We ran rVV10 on Ga1 In1 S1 Se2 in R3m and found that its unit cell volume (hexagonal axes, 15 atoms) is 383.5 Å³ and its volume per atom is 25.57 Å³.
We ran r2SCAN on As3 Ga1 Hf2 in P-4m2 and found that its unit cell volume (Z = 1) is 111.1 Å³ and its volume per atom is 18.51 Å³.
When Al2SbBi in P-4m2 is calculated with PBEsol, the unit cell volume (4 atoms) is 122.4 Å³ and the volume per atom is 30.60 Å³.
We ran r2SCAN+D3(BJ) on Bi1 F4 Fr2 H2 K1 in I4/mmm and found that its unit cell volume is 441.3 Å³ and its number of atoms in the cell is 20.